According to DFT (r2SCAN), monoclinic Mn2Pd3Cu2 (C2/m, #12) has an elastic constant (C44) of 68.5 GPa, an elastic constant (C55) of 47.0 GPa, an elastic constant (C66) of 73.8 GPa, an elastic constant (C15) of -33.0 GPa, an elastic constant (C25) of 4.1 GPa and an elastic constant (C35) of 29.9 GPa.

At the r²SCAN+D4 level, C15H7N5Se (P21) shows a density of 1.88 g/cm³ and an energy above competing phases of 285 meV/atom.

According to DFT (r2SCAN), the (101) surface of tetragonal Cs2CuF6 (I4/mmm, #139) (top layer Cs, then 3 F) has an outer atoms move out from slab middle (Cs) of -0.08 Å.

At the r²SCAN+rVV10 level, Cu(111) grown on GeF2(101) shows a shortest distance across of 2.28 Å and an interface dipole of 0.687 eV.